crystal; space group; method; remark; result
GaFeSr3O6; Cmcm, no. 63; r²SCAN+U; -; net magnetic moment 0.00 μB/formula unit
AlAgSi2AsP3; P1, no. 1; r2SCAN; -; magnetic moment per formula unit 0.00 μB
Ag2ThAs2; P-3m1, no. 164; HSE06; -; magnetic moment 0.00 μB/formula unit
CoMn2; I4/mmm, no. 139; PBE; -; magnetic moment per formula unit 0.00 μB
V8Ru; R-3; r2SCAN; the magnetic order is undecided; magnetic moment 0.64 μB per formula unit
Au5Hg2P6; C2/m; r²SCAN+rVV10; -; net magnetic moment 0.00 μB per formula unit
CoMgO2; Pmc2_1, no. 26; PBEsol; -; magnetic moment 0.00 μB per formula unit
FeVS2Se2; P-6m2; LDA; another spin order may be lower; magnetic moment 1.71 μB/formula unit
Zn4PtMg3Sr2; P4mm, no. 99; PBEsol; -; net magnetic moment 0.00 μB per formula unit
Fe4ZrSi2; Pnnm, no. 58; r2SCAN; -; total magnetic moment 9.28 μB per formula unit
ZnCrTiSe3S; P3m1; r²SCAN+rVV10; the magnetic order is undecided; magnetic moment per formula unit 2.00 μB
SnLa; Pnma, no. 62; PBE; -; total spin moment 0.00 μB per formula unit
Ru2NbTi; R-3m, no. 166; PBE; -; magnetic moment per formula unit 0.00 μB
Cs3NbO6; C2, no. 5; r2SCAN; -; total magnetic moment per formula unit 0.00 μB
Ta2Hf4CsN9; P-1, no. 2; r2SCAN; -; total spin moment per formula unit 0.00 μB
SnMgK2Te4; I-42m, no. 121; r2SCAN; -; total magnetic moment per formula unit 0.00 μB
Pt3Sc2Y3; P6_3/mcm, no. 193; r2SCAN; -; net moment 0.00 μB/formula unit
Bi2CaO6; P-31m, no. 162; r²SCAN+rVV10; -; total spin moment per formula unit 0.00 μB
V3CrCu2S8; R-3m, no. 166; r²SCAN+rVV10; -; total spin moment 7.02 μB/formula unit
LaSeBr; P4/nmm, no. 129; r²SCAN+rVV10; -; net moment 0.00 μB/formula unit
AuPd4Mg3; Cmmm, no. 65; r2SCAN; -; total spin moment 0.00 μB per formula unit
GdLuCu2Ge2; P3m1; r2SCAN; -; magnetic moment 0.00 μB per formula unit
NiK2Cs2O4; Cm, no. 8; LDA; another spin order may be lower; total spin moment per formula unit 2.00 μB
TiMnO4; P2_1/m, no. 11; r²SCAN+U; the magnetic order is undecided; net moment per formula unit 0.00 μB